At the r2SCAN+rVV10 level, RbAt in No. 225 shows a change of the mean refractive index with pressure of 42.98 10⁻³ per GPa, a largest stress-optic coefficient of 14.68 per TPa and a largest acousto-optic figure of merit for longitudinal sound of 43 10⁻¹⁵ s³/kg.
According to r2SCAN+rVV10, RaSn(BO3)2 in No. 148 has a change of the mean refractive index with pressure of 2.59 10⁻³ per GPa, a largest stress-optic coefficient of 8.4 per TPa, a largest acousto-optic figure of merit for longitudinal sound of 0.96 10⁻¹⁵ s³/kg and a largest Brillouin figure n⁷p²/ρv of 29.3 10⁻⁹ m² s/kg.
At the r2SCAN+rVV10 level, Cs2TeSeS in No. 9 shows a change of the mean refractive index with pressure of 129.96 10⁻³ per GPa, a largest stress-optic coefficient of 164.49 per TPa, a largest acousto-optic figure of merit for longitudinal sound of 1460.3 10⁻¹⁵ s³/kg and a largest Brillouin figure n⁷p²/ρv of 9594 10⁻⁹ m² s/kg.
At the r2SCAN+rVV10 level, α-PbF2 in Pnma shows a change of the mean refractive index with pressure of 10.77 10⁻³ per GPa, a largest stress-optic coefficient of 5.93 per TPa, a largest acousto-optic figure of merit for longitudinal sound of 10.7 10⁻¹⁵ s³/kg and a largest Brillouin figure n⁷p²/ρv of 159.1 10⁻⁹ m² s/kg.
According to r2SCAN+rVV10, Cs2PtSe2 in Immm has a change of the mean refractive index with pressure of 23.27 10⁻³ per GPa, a largest stress-optic coefficient of 33.1 per TPa, a largest acousto-optic figure of merit for longitudinal sound of 47.89 10⁻¹⁵ s³/kg and a largest Brillouin figure n⁷p²/ρv of 812.3 10⁻⁹ m² s/kg.
At the r2SCAN+rVV10 level, Zn2PF in No. 4 shows a change of the mean refractive index with pressure of -2.02 10⁻³ per GPa, a largest stress-optic coefficient of 30.9 per TPa, a largest acousto-optic figure of merit for longitudinal sound of 14.43 10⁻¹⁵ s³/kg and a largest Brillouin figure n⁷p²/ρv of 247.7 10⁻⁹ m² s/kg.
At the r2SCAN meta-GGA level, SrCuTeF in No. 11 shows a change of the mean refractive index with pressure of 5.07 10⁻³ per GPa, a largest stress-optic coefficient of 21.8 per TPa and a largest acousto-optic figure of merit for longitudinal sound of 8.19 10⁻¹⁵ s³/kg.
According to r2SCAN+rVV10, Na2LiBP2 in No. 14 has a change of the mean refractive index with pressure of 24.90 10⁻³ per GPa, a largest stress-optic coefficient of 53.07 per TPa, a largest acousto-optic figure of merit for longitudinal sound of 42.54 10⁻¹⁵ s³/kg and a largest Brillouin figure n⁷p²/ρv of 2789 10⁻⁹ m² s/kg.
According to r2SCAN+rVV10, Ba2Sr4N3H3 in No. 12 has a change of the mean refractive index with pressure of 20.53 10⁻³ per GPa, a largest stress-optic coefficient of 27.89 per TPa, a largest acousto-optic figure of merit for longitudinal sound of 35.42 10⁻¹⁵ s³/kg and a largest Brillouin figure n⁷p²/ρv of 1549 10⁻⁹ m² s/kg.
According to r2SCAN meta-GGA, Hg3V2O8 in P21/c has a change of the mean refractive index with pressure of 30.48 10⁻³ per GPa, a largest stress-optic coefficient of 34.22 per TPa, a largest acousto-optic figure of merit for longitudinal sound of 61.95 10⁻¹⁵ s³/kg and a largest Brillouin figure n⁷p²/ρv of 834.5 10⁻⁹ m² s/kg.
According to r2SCAN+rVV10, CsCl-type RbI in Pm-3m has a change of the mean refractive index with pressure of 33.07 10⁻³ per GPa, a largest stress-optic coefficient of 5.73 per TPa and a largest acousto-optic figure of merit for longitudinal sound of 20.8 10⁻¹⁵ s³/kg.
According to r2SCAN+rVV10, TiWO2(PO4)2 in P4/n has a change of the mean refractive index with pressure of 18.14 10⁻³ per GPa, a largest stress-optic coefficient of 18.21 per TPa, a largest acousto-optic figure of merit for longitudinal sound of 78.1 10⁻¹⁵ s³/kg and a largest Brillouin figure n⁷p²/ρv of 482.3 10⁻⁹ m² s/kg.
At the r2SCAN+rVV10 level, NaGaTe2 in No. 43 shows a change of the mean refractive index with pressure of 59.81 10⁻³ per GPa, a largest stress-optic coefficient of 75.3 per TPa, a largest acousto-optic figure of merit for longitudinal sound of 117.53 10⁻¹⁵ s³/kg and a largest Brillouin figure n⁷p²/ρv of 1582 10⁻⁹ m² s/kg.
At the r2SCAN+rVV10 level, Rb4Sb2O5 in P21/m shows a change of the mean refractive index with pressure of 20.56 10⁻³ per GPa, a largest stress-optic coefficient of 18.27 per TPa, a largest acousto-optic figure of merit for longitudinal sound of 29.9 10⁻¹⁵ s³/kg and a largest Brillouin figure n⁷p²/ρv of 274 10⁻⁹ m² s/kg.